formula & space group & case & functional & remark & result \\
\hline
tetragonal MnInAlS$_4$ & I-4 & - & r2SCAN and HSE06 & - & maximum longitudinal piezoelectric modulus e 0.23 C m⁻²; effective d$_{33}$ along the optimum direction 4.1 pC/N; largest shear piezoelectric modulus d 10.9 pC/N; hydrostatic piezoelectric strain coefficient (magnitude) 0.0 pC/N; maximum longitudinal piezoelectric voltage coefficient 58.9 mV m/N; maximum thickness-mode electromechanical coupling coefficient k_t² 1.0 % \\
orthorhombic LuY$_7$O$_{12}$ & I2$_1$2$_1$2$_1$ & - & r²SCAN & signs depend on the cell's orientation & electronic contribution to the electro-optic coefficient r52 -0.04 pm/V; electronic contribution to the electro-optic coefficient r63 -0.04 pm/V; electronic contribution to the electro-optic coefficient r41 -0.04 pm/V \\
orthorhombic Na$_3$AgO$_2$ & Ibam & Na self-interstitial (Na$_{i}$), under the most favorable growth conditions for the defect & r2SCAN with HSE06 band edges & - & defect formation energy E^f for a mid-gap Fermi level 2.00 eV \\
La2MoN3 & Immm & - & r²SCAN & - & net magnetic moment μ 0.0 μB/atom \\
monoclinic La$_2$Rh$_3$Ir$_3$B$_4$ & P2/m & - & r²SCAN & - & interband ε$_2$ at 0.5 eV 26; interband ε$_2$ at 0.75 eV 25; interband ε$_2$ at 1 eV 22; interband ε$_2$ at 1.25 eV 21; interband ε$_2$ at 1.5 eV 25; interband ε$_2$ at 2 eV 19 \\
monoclinic Y$_6$Au$_2$Se$_3$S & C2/m & - & r²SCAN & - & bare Drude plasma energy 2.74 eV; lowest of the three principal unscreened plasma energies 2.18 eV; lowest bulk plasmon energy 12.46 eV; plasmonic quality factor −ε$_1$/ε$_2$ at 633 nm 0.14; opaque-surface solar absorptance α$_{sol}$ 54 %; daylight transmittance of a 10 nm film 48 % \\
monoclinic EuI$_2$·2H$_2$O & C2/c & - & r²SCAN & - & net magnetization 0.51 T \\
orthorhombic AuZnGa$_4$ & P222 & - & r²SCAN & - & L* 92; colour parameter a* 0.00; CIELAB b* (+ yellow, − blue) 0.00; C* value in CIELAB color space 0.00 \\
Ca4Bi2O & I4/mmm & - & r2SCAN+rVV10 shifted to the HSE06 gap & - & zero-frequency electronic refractive index 2.91; clamped-ion dielectric permittivity ε(∞) 8.48; refractive index at 589 nm 3.57; long-wavelength Δn 0.109; Δn(589 nm) 0.263; direct optical absorption onset E$_{onset}$ at 1 μm⁻¹ 1.74 eV \\
EuSb2O4Cl & P4/mmm & - & r²SCAN & - & 5d orbital population per Eu atom (occupied states) 1.1; DOS-weighted average of E − E$_{VBM}$ over occupied Eu 5d states -3.98 eV; 4f orbital population per Eu atom (occupied states) 6.2; DOS-weighted average of E − E$_{VBM}$ over occupied Eu 4f states -1.45 eV; 5s orbital population per Sb atom (occupied states) 1.6; DOS-weighted average of E − E$_{VBM}$ over occupied Sb 5s states -6.52 eV \\
orthorhombic ScIr$_2$RhB$_2$ & Cmmm & - & r2SCAN+D3(BJ)-ATM & - & ΔE$_f$ -0.7 eV atom⁻¹ \\
orthorhombic NiMnVS$_4$ & Imma & - & r²SCAN & - & net magnetic moment μ 0.6 μB/atom \\